Calculated properties

formula; symmetry; theory; remark; result
cadmium mercury telluride (CdHg₄Te₅); R3m, rhombohedral; PET-MAD-S 1.6+D3(BJ) (machine-learned potential); -; "conventional cell volume (hexagonal axes) 1044 Å³; number of atoms in the cell 30"
manganese aluminum silicide (MnAlSi); I4/mmm, tetragonal; r²SCAN; -; volume of the unit cell (Z = 4) 160.4 Å³
ThSiTe; I4/mmm, tetragonal; rev-vdW-DF2; -; "cell volume V 317.0 Å³; number of formula units Z 4"
KCa4P2Br3; R-3m; r²SCAN; -; volume of the unit cell (hexagonal axes, Z = 3) 853.8 Å³
Zn2(NH2)Br3; Pc; r²SCAN+rVV10; -; "volume of the unit cell 311.0 Å³; number of atoms in the cell 16"
calcium molybdenum oxide (CaMoO₄); P2₁/c, monoclinic; PBEsol; -; conventional cell volume (Z = 4) 791.8 Å³
scandium molybdenum carbide (ScMoC₂); Pmmn, orthorhombic; r²SCAN; -; unit-cell volume (Z = 12) 535.7 Å³
Ag₃SbTe₄; C2/m, monoclinic; r²SCAN; -; "unit cell volume 429.6 Å³; number of atoms in the cell 16"
lithium gold iodide (LiAuI₄); P1̄, triclinic; r²SCAN+rVV10; -; "unit-cell volume 205.5 Å³; number of formula units Z 1"
C₂H₆Cl₅SeTa; Cmc2₁, orthorhombic; rVV10; -; "volume of the conventional unit cell 1019 Å³; number of formula units Z 4"
sodium lithium copper telluride (NaLiCu₂Te₂); P3̄m1, trigonal; PET-OMAD-S (machine-learned potential); -; "volume of the unit cell 123.0 Å³; number of formula units Z 1; volume per atom 20.50 Å³"
Ti-Pt-Ru compound TiPtRu₂; P4/mmm, tetragonal; r²SCAN; -; "volume of the conventional unit cell 57.08 Å³; number of atoms in the cell 4"
Ti4NbNi5Sn5; R3m; r²SCAN; -; conventional cell volume (hexagonal axes, Z = 3) 777.1 Å³
AgAlGe; Ama2; PBEsol; -; volume of the unit cell (Z = 4) 207.8 Å³
rock-salt YSb; Fm3̄m, cubic; RPBE; -; "cell volume 245.6 Å³; number of formula units Z 4; volume per atom 30.70 Å³"
austenite (Fe); -; PBEsol; -; cell volume V (4 atoms) 40.24 Å³
BeHgGe2As4; I-4; HSE06; -; "unit cell volume 357.8 Å³; number of atoms in the cell 16"
Fr₂AsIBr₄; I4mm, tetragonal; MS0; -; volume of the conventional unit cell (Z = 2) 707.8 Å³
Ga₄B₂N₃Sb₃; Cm, monoclinic; PET-MAD-S 1.6 (machine-learned potential); -; "volume of the conventional unit cell 407.6 Å³; number of atoms in the cell 24; volume per atom 16.98 Å³"
Mg3Ga; Pm-3m; r²SCAN-L; -; unit cell volume (Z = 1) 78.82 Å³
calcium gallium phosphide (CaGaP); Pnma, orthorhombic; r²SCAN; -; "unit cell volume 260.8 Å³; number of atoms in the cell 12"
B3 AlSb; -; r²SCAN; -; cell volume V (8 atoms) 235.8 Å³
hafnium zirconium carbide (Hf₂Zr₂C₃); P1̄, triclinic; PBEsol; doubtful: it relaxed to a cell whose proportions differ from the given one's by over 8%; "conventional cell volume 99.76 Å³; number of formula units Z 1"
L12 CoNi₃; -; HISS; -; "conventional cell volume (Z = 1) 44.33 Å³; volume per atom 11.08 Å³"